DFT results

crystal & symmetry & method & result \\
\hline
Hf$_{2}$VN$_{4}$ & Fd$\bar{3}$m & DFT-r2SCAN & unit cell volume (56 atoms) 672.0 Å³ \\
Tl$_{2}$Hg$_{3}$Ge$_{2}$Se$_{8}$ & C2 & r2SCAN+rVV10 & unit cell volume (Z = 2) 854.1 Å³ \\
Mg2PbSe4 & I-42m & DFT-r2SCAN & cell volume V (14 atoms) 412.6 Å³ \\
Hf$_{2}$N$_{2}$Se & P6$_{3}$/mmc & DFT (LDA) & unit cell volume 142.5 Å³; number of atoms in the cell 10 \\
tetragonal BaPbO3 & I4/mcm & Hartree-Fock+SOC & cell volume V (Z = 4) 306.6 Å³ \\
Ti$_{3}$NbSi$_{4}$ & Pmmm & DFT-PBE & unit cell volume 120.8 Å³; number of atoms in the cell 8 \\
IrNiCu$_{2}$ & P4mm & DFT-HSE06 & cell volume (4 atoms) 48.77 Å³ \\
Tl$_{2}$OsCl$_{6}$ & I4/mmm & r2SCAN+rVV10 & unit-cell volume 454.9 Å³; number of atoms in the cell 18 \\
MgSc2In & Fm-3m & MS-PBEl & unit cell volume 364.5 Å³; number of atoms in the cell 16 \\
CsLiMnS2 & I-4m2 & DFT-r2SCAN & volume of the unit cell (Z = 2) 240.3 Å³ \\
PbTiO2Se & P4/mmm & DFT-PBEsol & conventional cell volume (5 atoms) 80.87 Å³; volume per atom 16.17 Å³ \\
Rb2PbSb2 & Ibam & DFT-HSE06 & conventional cell volume 911.8 Å³; number of formula units Z 4 \\
BaSrTi$_{2}$O$_{6}$ & Fm$\bar{3}$m & revPBE & unit cell volume (40 atoms) 514.0 Å³ \\
C16 Zr$_{2}$Ni & - & MACE-MPA-0 (machine-learned potential) & cell volume (12 atoms) 224.4 Å³ \\
TiIr$_{4}$ & I4/m & PET-OMat-S (machine-learned potential) & volume of the unit cell (Z = 2) 146.5 Å³ \\
NiAl2 & Immm & DFT-r2SCAN & unit cell volume 78.65 Å³; number of atoms in the cell 6 \\
CuGaSi2P4 & I-42m & DFT-r2SCAN & unit cell volume (Z = 2) 293.9 Å³; volume per atom 18.37 Å³ \\
GdAu$_{3}$Al$_{7}$ & R$\bar{3}$c & DFT-PBE & unit cell volume (hexagonal axes) 1208 Å³; number of formula units Z 6 \\
W3Ir & Pm-3n & DFT-PBEsol & unit-cell volume 122.8 Å³; number of formula units Z 2 \\
CaCl2-type CaBr$_{2}$ & - & OFR2 & volume of the unit cell 189.2 Å³; number of atoms in the cell 6; volume per atom 31.54 Å³ \\
tetragonal ordered HgS0.25Se0.25Te0.5 & I-42m & Stillinger-Weber (force field) & unit-cell volume 479.5 Å³; number of atoms in the cell 16; volume per atom 29.97 Å³ \\
Li$_{2}$WO$_{4}$-I & - & LAK & cell volume (hexagonal axes) 1704 Å³; number of formula units Z 18; volume per atom 13.52 Å³ \\
CsCl-type RuSi & Pm$\bar{3}$m & DFT (LDA) & volume of the unit cell (Z = 1) 24.29 Å³ \\
CaBi4Cu3O12 & Im-3 & DFT-r2SCAN & conventional cell volume 529.2 Å³; number of atoms in the cell 40 \\
In$_{6}$GaN$_{2}$As$_{5}$ & R3m & PET-MAD-S 1.6 (machine-learned potential) & unit-cell volume (hexagonal axes) 991.1 Å³; number of atoms in the cell 42; volume per atom 23.60 Å³ \\
HfGeTe & P4/nmm & DFT-r2SCAN & unit cell volume 128.8 Å³; number of atoms in the cell 6 \\
MgCdZrGeO$_{6}$ & R3 & SevenNet-0 (machine-learned potential) & unit cell volume (hexagonal axes) 347.7 Å³; number of formula units Z 3 \\
Hg3CdS2Se2 & Cmm2 & DFT (LDA) & volume of the conventional unit cell 420.5 Å³; number of formula units Z 2 \\
Cd$_{2}$Zn$_{5}$S$_{7}$ & R3m & Stillinger-Weber (force field) & volume of the conventional unit cell (hexagonal axes, 42 atoms) 887.4 Å³ \\
KNaZrS3 & C2/c & r2SCAN+rVV10 & volume of the conventional unit cell (Z = 4) 622.6 Å³ \\
Hf$_{2}$ZrMoO$_{8}$ & P$\bar{4}$2m & DFT-r2SCAN & unit cell volume (12 atoms) 129.5 Å³ \\
ScInS$_{3}$ & I4$_{1}$/amd & DFT-r2SCAN & cell volume V 1874 Å³; number of atoms in the cell 80; volume per atom 23.42 Å³ \\